At the r2SCAN+rVV10 level, C$_{8}$H$_{11}$FeO$_{5}$ (No. 11) shows a bulk modulus B$_{0}$ of 26 GPa.

At the DD-RSH-CAM level, interstitial H in zircon-type YAsO4 (I41/amd) shows a (1+/1−) charge transition level above the VBM of 5.65 eV and a (1+/1−) charge transition level below the CBM of 2.50 eV.

According to r²SCAN, ZnInGaO4 (R3m) has a maximum e$_{33}$ over all directions of 0.66 C m⁻², a maximum longitudinal piezoelectric coefficient d$_{33}$* of 4.3 pC/N, a max. shear d coefficient of 6.4 pC/N, a magnitude of the hydrostatic piezoelectric coefficient d$_{h}$ of 0.3 pC/N, a highest longitudinal piezoelectric coefficient g of 36.6 mV m/N and a largest electromechanical coupling k_t² of 1.4 %.

According to r²SCAN, Ag$_{5}$MgSc$_{4}$ (No. 123) has a reflectance at 450 nm of 44 %, a reflectance at 550 nm of 43 %, a reflectance at 633 nm of 48 % and a reflectance at 650 nm of 51 %.

According to r²SCAN, NbTeO$_{5}$ (No. 1) has a CBM effective mass of 1.20 m_e.

According to HSE06+SOC, the interface of CdSTe (Te fraction 0.5) with GaSb grown on AlSb(110) (remark: this method failed a lab check: barrier for electrons) has a conduction-band offset (GaSb minus CdS$_{0.5}$Te$_{0.5}$) of 0.255 eV.

According to HSE06, a statistically disordered mixed crystal of InSb$_{0.978}$N$_{0.022}$ (No. 216) has a calculated bandgap of 0.14 eV.

At the r2SCAN with hybrid band edges level, amorphous B0.8Ba0.2O1.02N0.25 on 4H-SiC (remark: a learned potential made the glass) shows a ΔE$_{v}$ (hole barrier) of 1.68 eV.

According to r²SCAN, Ti4Co5Zn (P4/mmm) has a bulk modulus B$_{0}$ of 157 GPa.

At the r2SCAN+SOC level, valence-band holes in In$_{6}$PtGe$_{2}$O$_{9}$ (No. 225) shows a thermopower at 900 K for a doping level of 1e+18 cm⁻³ of 809 μV/K, a thermopower at 900 K for a doping level of 1e+19 cm⁻³ of 610 μV/K, a thermopower at 900 K for a doping level of 1e+20 cm⁻³ of 412 μV/K and a thermopower at 900 K for a doping level of 1e+21 cm⁻³ of 212 μV/K.

At the r2SCAN+U+rVV10 level, V$_{2}$Rb$_{3}$Cl$_{9}$ (No. 194) shows an effective mass of holes in the a–b plane of 4.3 m_e and a m*$_{h}$,∥c of 3.7 m_e.

At the r2SCAN+rVV10 level, BaSe$_{2}$S (No. 113) shows an elastic shear modulus of 21.7 GPa, a tensile modulus of 54.4 GPa, a transverse contraction ratio of 0.25, a ρ of 4.96 g/cm3, a bulk modulus B of 36.7 GPa and an elastic anisotropy (universal index) of 0.80.

At the r²SCAN level, InTlCd$_{2}$La$_{4}$ (No. 166) shows an electron occupation of the 5p subshell per indium atom of 2.3 and an E$_{F}$-referenced center of mass of the occupied In 5p partial DOS of -1.30 eV.

According to r²SCAN, K2Zn(SeO3)2 (R-3m) has a vibrational contribution to the free energy at 50 K of 56 meV atom⁻¹, a vibrational contribution to the free energy at 100 K of 54 meV atom⁻¹, a vibrational contribution to the free energy at 200 K of 39 meV atom⁻¹, a vibrational contribution to the free energy at 298 K of 17 meV atom⁻¹, a vibrational contribution to the free energy at 600 K of -91 meV atom⁻¹ and a vibrational contribution to the free energy at 1000 K of -289 meV atom⁻¹.

According to vdW-DF-cx, SnHgCu$_{2}$SeTe$_{3}$ (No. 40) (remark: doubtful: it includes the strain energy of another functional's geometry) has a heat of formation of -0.06 eV per atom.

According to r²SCAN, CoLa (No. 166) has a magnetic ordering temperature in the mean-field approximation of 1990 K, a Weiss temperature θ$_{W}$ of 1990 K and an energy span of the magnon dispersion of 980 meV.

According to r2SCAN with HSE06 band edges, interstitial O in MgTi2O2(PO4)2 (P21/c) has a zero-phonon transition energy for electron capture by the q = +1 defect of 3.10 eV, a relaxation energy for electron capture in charge state +1 of 1.53 eV, an E$_{em}$ (radiative e⁻ capture, initial charge +1) of 1.57 eV and a luminescence band width at 300 K for capture of an electron by the defect with charge +1 of 0.81 eV.

At the r²SCAN level, Fe$_{4}$MnHf (No. 216) shows a bulk modulus B$_{0}$ of 136 GPa.

According to GW (G₀W₀@r2SCAN), YbHCl (P4/nmm) has a Z factor at the valence band edge of 0.47 and a quasi-particle pole strength at the conduction band bottom of 0.72.

At the r2SCAN with HSE06 band edges level, P on Si's site in Ga2Si2O7 (P21/c) (in the growth that favours it most) shows a defect formation energy of the +1 charge state for E$_{F}$ at the valence band edge of -3.45 eV, a defect formation energy of the 0 charge state for E$_{F}$ at the valence band edge of 1.66 eV and a defect formation energy of the -1 charge state for E$_{F}$ at the valence band edge of 7.48 eV.

According to r²SCAN, Ru$_{5}$Nb$_{2}$Ta (No. 55) has a V/N of 15.2 Å^3/atom.

According to HSE06, the (010) surface plane of Pb$_{5}$SSe$_{3}$Te (No. 8) (6.5 Å thin film) has a valence band maximum below the vacuum level of 4.89 eV.

At the r2SCAN+rVV10 level, ScCa$_{2}$TlBr$_{8}$ (No. 10) shows a mean atoms-in-molecules (AIM) basin volume for Tl of 30.5 Å^3, a mean atoms-in-molecules (AIM) basin volume for Ca of 14.3 Å^3, a mean atoms-in-molecules (AIM) basin volume for Sc of 10.6 Å^3 and a mean atoms-in-molecules (AIM) basin volume for Br of 39.5 Å^3.

At the r2SCAN+rVV10 level, N$_{2}$O$_{4}$IF$_{5}$ (No. 2) shows a heat of formation of -0.95 eV per atom.

According to r2SCAN+rVV10, TaYBa$_{2}$S$_{6}$ (No. 166) has an E$_{hull}$ of 99 meV atom⁻¹, a cohesive energy E$_{c}$ of 5.53 eV per atom, a ρ of 4.69 g/cm3 and a formation energy with SOC of -1.971 eV per atom.

At the r²SCAN level, Al$_{4}$CoSc$_{2}$Ge$_{2}$ (No. 139) (biaxial ε$_{∥}$ = -1.2%, (100) plane) shows an electronic density of states near the Fermi level (within about 0.2 eV) of 0.238 states/eV per atom, an energy difference ΔE with respect to the unstrained lattice of 3.828 meV atom⁻¹ and an average in-plane stress (tensile positive) of -3.121 GPa.

At the HSE06 level, half-Heusler BiMgCu shows a heat of formation of -0.21 eV per atom.

At the r2SCAN+rVV10 level, CsAu2AsS4 (I222) shows a heat of formation of -0.42 eV per atom.

According to r²SCAN, MoW$_{3}$ (No. 123) has a plasma energy of 7.45 eV, a r.m.s. Fermi speed of 8.96 ×10⁵ m/s, a ρ$_{0λ}$ product of 8.30 ×10⁻¹⁶ Ω m², an ω$_{p}$,min of 7.43 eV, a highest plasma frequency ω$_{p}$ in any direction of 7.48 eV and a ρ$_{0λ}$ along the best axis of 8.27 ×10⁻¹⁶ Ω m².

According to r²SCAN, SnPdDy (No. 62) has a reflectance at 450 nm of 38 %, a reflectance at 550 nm of 43 %, a reflectance at 633 nm of 49 % and a reflectance at 650 nm of 50 %.

According to r²SCAN, Pb$_{3}$Sn$_{2}$Se$_{6}$ (No. 5) (same cell size and shape as Sn$_{2}$Ge$_{3}$Se$_{6}$) has a lowest zone-center optical phonon frequency (negative if imaginary) of 43.09 cm⁻¹.

At the r²SCAN level, Sr12Ga6Al (Im-3) shows an electron occupation of the 4s subshell per gallium atom of 1.5, an E$_{F}$-referenced center of mass of the occupied Ga 4s partial DOS of -5.72 eV, an electron occupation of the 4p subshell per gallium atom of 2.9, an E$_{F}$-referenced center of mass of the occupied Ga 4p partial DOS of -1.18 eV, an electron occupation of the 3p subshell per aluminum atom of 3.6 and an E$_{F}$-referenced center of mass of the occupied Al 3p partial DOS of -0.48 eV.